formula  space group  functional  result
B2 CoFe  Pm-3m  PBEsol  cell volume 22.21 Å³; number of formula units Z 1
GaBNP  P3m1  PBEsol  cell volume (4 atoms) 46.82 Å³